First-principles data

| Compound | Symmetry | System | Functional | Work function [eV] |
|---|---|---|---|---|
| Pt2Si3 | P63/mmc, #194 | (10-10) surface plane, top layer a half-occupied layer of Si, then PtSi | DFT-r2SCAN | 4.93 |
| manganese tetraphosphide | Cc, #9 | (1 1 0) surface plane, top layer a half-occupied layer of P, then P and MnP | DFT-r2SCAN | 5.06 |
| manganese ditelluride | Pnnm, #58 | (1 1 0) surface plane, top layer Te, then Te and 2 Mn | DFT-r2SCAN | 5.36 |
| MgRuO4 | Pnc2, #30 | (0 0 1) surface plane, top layer 2 O, then Mg | DFT-r2SCAN | 5.17 |
| iron diboride | P63/mmc, #194 | (10-10) surface plane, 9.6 Å thick film | rev-vdW-DF2 | 4.87 |
| Sr2Bi3 | Pnna, #52 | (0 1 0) surface plane, top layer SrBi, then Bi | r2SCAN+rVV10 | 3.40 |
| ZrTc2Zn | Fm-3m | (110) surface | r2SCAN+rVV10 | 3.63 |
| CaZn | Pm-3m, #221 | (1 1 0) surface plane, 5.1 Å thick film | DFT-PBEsol | 3.04 |
| V3O5F | Pmn21, #31 | (0 1 3) surface plane, top layer 2 O, then O | DFT-r2SCAN | 5.29 |
| Ba2Ni2Rh | R-3m | (0001) surface, ending in Ba over Ni | r2SCAN+rVV10 | 2.82 |
| TiPdSi | Pnma, #62 | (0 1 0) surface plane, 7.5 Å thick film | HISS+SOC | 4.48 |
| CaCo2Si2 | - | (100)-oriented slab, ~10 Å thick, outermost Co replaced by Pd | DFT (LDA) | 4.30 |